Calculated properties

[r2SCAN+rVV10] Rb2NaUSe4 (P2/m, monoclinic): band centre from the valence band top (filled shells, Se 4p) = -1.43 eV
[r2SCAN+rVV10] BaAg2GeTe3S (P1, triclinic): band centre from the valence band top (filled shells, S 3p) = -3.59 eV
[r2SCAN+U+rVV10] TlCaTiCl6 (C2/c, monoclinic): band centre from the valence band top (filled shells, Cl 3p) = -3.05 eV
[r2SCAN+rVV10] TlHgIBr2 (P21/m): band centre from the valence band top (filled shells, I 5p) = -1.36 eV, electrons per atom (filled shells, Br 4p) = 5.5, band centre from the valence band top (filled shells, Br 4p) = -1.65 eV
[r2SCAN+U] KBaUBr6 (P-31c, trigonal): band centre from the valence band top (filled shells, U 5f) = -0.08 eV, electrons per atom (filled shells, Br 4p) = 5.6, band centre from the valence band top (filled shells, Br 4p) = -3.26 eV
[r2SCAN+rVV10] K3LaBi2Te6 (C2/m, monoclinic): band centre from the valence band top (filled shells, Bi 6s) = -10.06 eV, electrons per atom (filled shells, Bi 6p) = 2.5, electrons per atom (filled shells, Te 5s) = 1.8, band centre from the valence band top (filled shells, Te 5s) = -9.64 eV, electrons per atom (filled shells, Te 5p) = 4.7, band centre from the valence band top (filled shells, Te 5p) = -1.13 eV
[r2SCAN+rVV10] K3SbTe3 (P2_13, cubic): band centre from the valence band top (filled shells, Te 5s) = -9.68 eV, electrons per atom (filled shells, Te 5p) = 4.9, band centre from the valence band top (filled shells, Te 5p) = -1.01 eV
[r2SCAN+rVV10] CeI2Br2 (C2/c, monoclinic): band centre from the valence band top (filled shells, Br 4p) = -1.26 eV
[r2SCAN+rVV10] K2GeTe5 (I4/mcm, tetragonal): band centre from the valence band top (filled shells, Te 5s) = -10.88 eV, electrons per atom (filled shells, Te 5p) = 4.4, band centre from the valence band top (filled shells, Te 5p) = -2.41 eV
[r2SCAN+rVV10] KLiSb2Cl8 (P-1, triclinic): band centre from the valence band top (filled shells, Cl 3p) = -1.97 eV